DFT results

[GGA-PBE] erbium manganese boride (Er₂Mn₃B₆) (space group Cmmm): conventional cell volume = 235.0 Å³, number of atoms in the cell = 22, volume per atom = 10.68 Å³
[SCAN+rVV10] Mg-Hf-Pt compound MgHfPt₂ (space group Fm3̄m): conventional cell volume = 261.1 Å³, number of formula units Z = 4
[optPBE-vdW] Ca-Pt-Zn compound CaPtZn₂ (space group P4/mmm): cell volume (Z = 1) = 75.35 Å³
[PET-MAD-S 1.6 (machine-learned potential)] Ba2Pt2Al3 (space group C2/m): cell volume = 339.1 Å³, number of atoms in the cell = 14, volume per atom = 24.22 Å³
[r²SCAN+rVV10] Tb-Rh-Cd compound TbRhCd₂ (space group Cmcm): unit-cell volume = 331.7 Å³, number of formula units Z = 4
[r2SCAN meta-GGA] La(CN₂)F (space group P6₃/mmc): volume of the conventional unit cell = 155.0 Å³, number of atoms in the cell = 10
[HSEsol] RuPt (space group P4/mmm): unit cell volume (2 atoms) = 27.67 Å³
[r2SCAN meta-GGA] Pt3Al5Si (space group C2/c): cell volume = 605.9 Å³, number of atoms in the cell = 36, volume per atom = 16.83 Å³
[r²SCAN+rVV10] β′-As2Te3 (space group P21/m): unit cell volume = 1145 Å³, number of formula units Z = 8
[GGA-PBEsol] Sc4SnSiO4 (space group Cmmm): unit cell volume = 319.4 Å³, number of formula units Z = 2
[r2SCAN meta-GGA] Tl2Al2Sb2O7 (space group P-3m1): unit cell volume (Z = 1) = 233.6 Å³
[r2SCAN meta-GGA] potassium tantalum molybdenum oxide (KTaMoO₆) (space group Pm): unit cell volume = 121.0 Å³, number of formula units Z = 1
[r²SCAN+U] Sr2MgMoO6 (space group I4/m): unit cell volume = 246.0 Å³, number of atoms in the cell = 20
[r²SCAN+rVV10] Bi₄Cu₄O₄S₅ (space group P4/mmm): volume of the conventional unit cell (17 atoms) = 287.3 Å³
[r2SCAN meta-GGA] mercury magnesium telluride (HgMg₃Te₄) (space group Cm): cell volume V = 546.7 Å³, number of formula units Z = 2
[rVV10] inverse spinel iron orthotitanate (space group Imma): unit cell volume = 306.0 Å³, number of atoms in the cell = 28
[BLYP] sodium aluminum fluoride (Na₅Al₃F₁₄) (space group P4/mnc): unit-cell volume = 548.7 Å³, number of atoms in the cell = 44
[TM] lutetium gold oxide (LuAuO₂) (space group R3̄m): cell volume V (hexagonal axes, 12 atoms) = 188.6 Å³
[vdW-DF-C09] Ti-Zn compound TiZn₃ (space group P6₃/mmc): cell volume V = 112.5 Å³, number of formula units Z = 2
[GGA-PBE] delta-molybdenum mononitride (space group P6₃mc): cell volume (16 atoms) = 161.7 Å³
[PBE+D3(BJ)] hafnium ditelluride (space group P3̄m1): volume of the unit cell (Z = 1) = 85.66 Å³
[GGA-PBEsol] ScIn3N4 (space group Pm-3m): conventional cell volume = 98.20 Å³, number of formula units Z = 1
[PBE0] pyrite-type silicon diarsenide: unit cell volume (Z = 4) = 217.6 Å³, volume per atom = 18.13 Å³
[PET-OMat-S (machine-learned potential)] HfW₃Si₃Ge (space group Pm): unit cell volume = 122.8 Å³, number of atoms in the cell = 8
[MACE-MPA-0 (machine-learned potential)] stannite Cu₂CdSnTe₄: volume of the unit cell (16 atoms) = 499.8 Å³
[r²SCAN+rVV10] hafnium telluride (Hf₃Te₅) (space group C2/m): volume of the conventional unit cell (32 atoms) = 1086 Å³
[PBEsol+U] cadmium lead zinc selenide (Cd₂PbZnSe₄) (space group I4̄2m): cell volume V (Z = 2) = 456.5 Å³, volume per atom = 28.53 Å³
[PET-OMat-S (machine-learned potential)] Ta-Co compound TaCo₇ (space group Fm3̄m): unit cell volume (32 atoms) = 370.4 Å³
[r²SCAN+U] manganese aluminum oxide spinel (space group Fd3̄m): conventional cell volume = 553.3 Å³, number of atoms in the cell = 56, volume per atom = 9.880 Å³
[LAK] In₅N₂As₃ (space group C2): unit cell volume (Z = 2) = 469.4 Å³, volume per atom = 23.47 Å³
[r2SCAN meta-GGA] barium iron boride (BaFe₂B₂) (space group I4/mmm): volume of the unit cell (Z = 2) = 156.1 Å³
[DFT-LDA] W-Mo-Ag-Al compound WMoAgAl₅ (space group P4/mmm): unit-cell volume (8 atoms) = 119.5 Å³